First-principles data

At the r²SCAN+D3(BJ) level, Ge1 Hf1 O8 Ti1 Zr1 (P2) shows a conventional cell volume (12 atoms) of 149.1 Å³.